Computed values

- Cs$_3$Rb$_2$InBr$_6$ in C2/m, monoclinic: r²SCAN+rVV10 field gradient Vzz (Rb) 1.28 ×10²¹ V/m², field gradient's asymmetry (Rb) 0.20, quadrupole coupling size (Rb) 4.14 MHz, highest NQR line (Rb) 2.08 MHz, field gradient Vzz (In) 0.77 ×10²¹ V/m², field gradient's asymmetry (In) 0.32
- MnAlF$_5$ in Immm, orthorhombic, +2.4% (100) biaxial strain, out-of-plane dimension fixed: r2SCAN lowest optical phonon at the zone centre (negative if imaginary) 85.24 cm⁻¹